PBE+D3(BJ) run on antimony tribromide (C2/m, no. 12), freestanding sheet, thickness 1 layer finished: cleaving energy = 0.18 J/m2